Calculated properties

[DFT-r2SCAN] NaScTe2 (P-3m1): total magnetic moment = 0.00 μB/formula unit
[r2SCAN+rVV10] CuCSeO3F3 (R-3): total magnetic moment = 0.00 μB/formula unit
[r2SCAN+U] CaCe(CO3)2F (C2/c): total magnetic moment = 1.00 μB/formula unit
[DFT-PBE] LuTaO4 (I41/a): total magnetic moment = 0.00 μB/formula unit
[r2SCAN+U] MgMnO2 (R-3m): total magnetic moment = 0.00 μB/formula unit
[r2SCAN+U] Ni3(PO4)2 (nickel orthophosphate) (Cmce) (remark: the magnetic order is undecided): total magnetic moment = 2.00 μB/formula unit
[r2SCAN+rVV10] Ti5N2 (C2/c): total magnetic moment = 0.00 μB/formula unit
[DFT-PBEsol] GdYbAl2O6 (P-3m1) (remark: 4f moments left out; another spin order may be lower): total magnetic moment = 7.0 μB/formula unit
[DFT-r2SCAN] LaIr2Ga3 (Cmcm): total magnetic moment = 0.00 μB/formula unit
[DFT (LDA)] CaMn2NP (Cmcm) (remark: other calculations of this phase find no net moment): total magnetic moment = 2.15 μB/formula unit
[DFT-r2SCAN] YZnGa2 (Cmcm): total magnetic moment = 0.00 μB/formula unit
[r2SCAN+U] Fe6O(PO4)4(OH)2·H2O (C2): total magnetic moment = 0.00 μB/formula unit
[DFT-r2SCAN] InSn2Br5 (I4/mcm): total magnetic moment = 0.00 μB/formula unit
[r2SCANh] LaBiO2Cl2 (P2_1/m): total magnetic moment = 0.00 μB/formula unit
[DFT-r2SCAN] Ir6ZnGa4Al (P4mm): total magnetic moment = 0.00 μB/formula unit
[DFT-PBE] Tm3Pt5Al (P-62m) (remark: 4f moments left out): total magnetic moment = 0.00 μB/formula unit
[r2SCAN+rVV10] La2O(IO3)(IO4) (Pc): total magnetic moment = 0.00 μB/formula unit
[DFT-r2SCAN] Mn2Co2IrSb (P-3m1): total magnetic moment = 10.00 μB/formula unit
[DFT-r2SCAN] Cu3InTe2I2 (P-4m2): total magnetic moment = 0.00 μB/formula unit
[r2SCAN+U] NiV3O8 (C2): total magnetic moment = 0.00 μB/formula unit
[DFT (LDA)] VTeI (P21/m): total magnetic moment = 2.00 μB/formula unit
[r2SCAN+rVV10] Y4C2PI (R-3m): total magnetic moment = 0.00 μB/formula unit
[r2SCAN+U] Ba2LaCo2TaO8 (P2/m): total magnetic moment = 0.00 μB/formula unit
[DFT-r2SCAN] Al2IrO6 (P4_2/mnm): total magnetic moment = 0.00 μB/formula unit